ZrSi5C6 (P-4m2, #115) by PBEsol → volume per atom 11.2 Å3/atom
La2Cd3Sn3 (Pmmm) by r2SCAN → C_abs/V of a small sphere in water (400–700 nm) 19 μm²/μm³, C_abs/V of a small sphere in water (700–1350 nm) 3.7 μm²/μm³
TiVB2 (Amm2, #38), superlattice with 1/1 periodicity by PBEsol → volume per atom 9.6 Å3/atom
KNaMg2Cl6 (C2/c) by r²SCAN+rVV10 → m_h* along [10−1] 1.2 mₑ, effective mass of holes at 26° to the ab-plane normal 42 mₑ
CrFe2 (P-3m1) by r2SCAN → lightness (L*) 80, CIELAB red-green coordinate a* 0.00, b* value -2, C* 2
K2NaInAs2 (Ibam, #72) by HSE06 + SOC → undoped a-axis Seebeck coefficient at 900 K -569 μV/K, b-axis Seebeck coefficient α_b (undoped, T = 900 K) -796 μV/K, intrinsic S_cc(900 K) -621 μV/K
C9H8O (P21/c, #14) by r²SCAN+rVV10 shifted to the HSE06 gap → refractive index at 589 nm for light polarized along b 1.60, n(589 nm) at 30° from the a axis 1.84, refractive index (589 nm, 33° from c) 2.50
Sn3Si5GeC3 (Cm), -3% biaxial strain in the (001) plane by HSE06 → computed direct band gap 0.275 eV, E(ε) − E(0) 28.57 meV/atom, average in-plane stress (tensile positive) -8.739 GPa